r2SCAN meta-GGA gives cubic radium difluoride (space group Fm3̄m, cubic) a mean Bader basin volume V_Bader of Ra of 28.3 Å³ and a mean Bader basin volume V_Bader of F of 17.1 Å³.
r2SCAN meta-GGA predicts that tetragonal Zr₃Pd₁₂Al (space group P4/mmm, tetragonal) has a mean Bader basin volume V_Bader of Zr of 12.4 Å³, a mean Bader basin volume V_Bader of Pd of 17.0 Å³ and a mean Bader basin volume V_Bader of Al of 8.2 Å³.
r2SCAN meta-GGA gives rhombohedral CrMnGaC (space group R3m, rhombohedral) a mean Bader basin volume V_Bader of Cr of 9.8 Å³, a mean Bader basin volume V_Bader of Mn of 10.0 Å³, a mean Bader basin volume V_Bader of Ga of 16.2 Å³ and a mean Bader basin volume V_Bader of C of 9.6 Å³.
r²SCAN+U gives triclinic BaCo₄InO₇ (space group P1, triclinic) a mean Bader basin volume V_Bader of Ba of 24.0 Å³, a mean Bader basin volume V_Bader of Co of 10.4 Å³, a mean Bader basin volume V_Bader of In of 11.7 Å³ and a mean Bader basin volume V_Bader of O of 13.3 Å³.
r2SCAN meta-GGA gives DyVO4 (space group I41/a) a mean Bader basin volume V_Bader of Dy of 12.8 Å³, a mean Bader basin volume V_Bader of V of 6.9 Å³ and a mean Bader basin volume V_Bader of O of 12.7 Å³.
r2SCAN meta-GGA predicts that hexagonal La₃ReO₆Cl₃ (space group P6₃/m, hexagonal) has a mean Bader basin volume V_Bader of La of 17.9 Å³, a mean Bader basin volume V_Bader of Re of 9.9 Å³, a mean Bader basin volume V_Bader of O of 11.9 Å³ and a mean Bader basin volume V_Bader of Cl of 25.0 Å³.
r²SCAN+rVV10 predicts that monoclinic Cs₄CuAuAs₂ (space group C2/m, monoclinic) has a mean Bader basin volume V_Bader of Cs of 36.8 Å³, a mean Bader basin volume V_Bader of Cu of 23.1 Å³, a mean Bader basin volume V_Bader of Au of 32.2 Å³ and a mean Bader basin volume V_Bader of As of 36.2 Å³.
r²SCAN+rVV10 gives monoclinic C₁₃H₁₁BrN₂O₃S (space group P2₁, monoclinic) a mean Bader basin volume V_Bader of C of 10.0 Å³, a mean Bader basin volume V_Bader of H of 5.4 Å³, a mean Bader basin volume V_Bader of O of 17.4 Å³, a mean Bader basin volume V_Bader of N of 15.1 Å³, a mean Bader basin volume V_Bader of S of 5.6 Å³ and a mean Bader basin volume V_Bader of Br of 36.4 Å³.
r2SCAN meta-GGA predicts that hexagonal LuCd₂ (space group P6/mmm, hexagonal) has a mean Bader basin volume V_Bader of Lu of 17.8 Å³ and a mean Bader basin volume V_Bader of Cd of 25.7 Å³.
r2SCAN meta-GGA gives orthorhombic YAg₅Zn₇ (space group Imm2, orthorhombic) a mean Bader basin volume V_Bader of Y of 16.9 Å³, a mean Bader basin volume V_Bader of Ag of 18.9 Å³ and a mean Bader basin volume V_Bader of Zn of 15.8 Å³.
r2SCAN meta-GGA predicts that trigonal LiAcPuO₆ (space group P312, trigonal) has a mean Bader basin volume V_Bader of Li of 3.0 Å³, a mean Bader basin volume V_Bader of Ac of 22.8 Å³, a mean Bader basin volume V_Bader of Pu of 12.3 Å³ and a mean Bader basin volume V_Bader of O of 15.7 Å³.
r2SCAN meta-GGA gives Sc8Ni2Pt (space group C2/m) a mean Bader basin volume V_Bader of Sc of 13.9 Å³, a mean Bader basin volume V_Bader of Ni of 33.2 Å³ and a mean Bader basin volume V_Bader of Pt of 41.5 Å³.
r2SCAN meta-GGA predicts that trigonal ZrRh₂In₂ (space group P3̄m1, trigonal) has a mean Bader basin volume V_Bader of Zr of 14.5 Å³, a mean Bader basin volume V_Bader of Rh of 21.3 Å³ and a mean Bader basin volume V_Bader of In of 20.1 Å³.
r²SCAN+U predicts that triclinic SrFe₂IrO₆(O₂) (space group P1̄, triclinic) has a mean Bader basin volume V_Bader of Sr of 17.2 Å³, a mean Bader basin volume V_Bader of Fe of 8.5 Å³, a mean Bader basin volume V_Bader of Ir of 10.5 Å³ and a mean Bader basin volume V_Bader of O of 12.9 Å³.
r2SCAN meta-GGA gives monoclinic SrHgBe₂F₈ (space group C2/m, monoclinic) a mean Bader basin volume V_Bader of Sr of 17.3 Å³, a mean Bader basin volume V_Bader of Hg of 18.2 Å³, a mean Bader basin volume V_Bader of Be of 1.3 Å³ and a mean Bader basin volume V_Bader of F of 15.1 Å³.
r²SCAN+U+rVV10 predicts that monoclinic TlCuScBr₆ (space group C2, monoclinic) has a mean Bader basin volume V_Bader of Tl of 31.7 Å³, a mean Bader basin volume V_Bader of Cu of 12.3 Å³, a mean Bader basin volume V_Bader of Sc of 10.4 Å³ and a mean Bader basin volume V_Bader of Br of 36.7 Å³.